Computed values

Calculations on Bi<sub>2</sub>O<sub>2</sub>S (Pnnm) with HSE06 hybrid DFT yield a total magnetic moment per formula unit of 0.00 μB.

With r2SCAN meta-GGA, we obtain for Ho<sub>3</sub>Cu<sub>4</sub>Sn<sub>4</sub> (C2/m) (remark: 4f moments left out) a total magnetic moment per formula unit of 0.00 μB.

Calculations on SmIrPt (Imma) with r²SCAN+SOC (remark: another spin order may be lower) yield a total magnetic moment per formula unit of 5.50 μB.

With LAK, we obtain for TiV<sub>2</sub>NbSe<sub>8</sub> (Cmm2) (remark: another spin order may be lower) a total magnetic moment per formula unit of 2.97 μB.

With r2SCAN meta-GGA, we obtain for CeNiP (P6<sub>3</sub>/mmc) a total magnetic moment per formula unit of 1.01 μB.

With r2SCAN meta-GGA, we obtain for La<sub>3</sub>PtGe (Pnma) a total magnetic moment per formula unit of 0.76 μB.

With r2SCAN meta-GGA, we obtain for tetrataenite (FeNi) a total magnetic moment per formula unit of 3.53 μB.

Calculations on MoIr<sub>3</sub>Co<sub>2</sub> (C2/m) with r2SCAN meta-GGA (remark: another spin order may be lower) yield a total magnetic moment per formula unit of 3.13 μB.